DFT results

[HSE06] LiZnI5 [Cm]: calculated least direct gap = 2.15 eV
[HSE06] LaCuMgTe3 [Cmcm]: calculated least direct gap = 1.32 eV